Computed values

With DFT-PBE, we obtain for GeSi₂O₆ (space group C2) ((001) plane strained biaxially by +0.8%) a longest Ge–neighbour distance in the first coordination sphere of 1.754 Å and a strain perpendicular to the (001) plane of -0.325 %.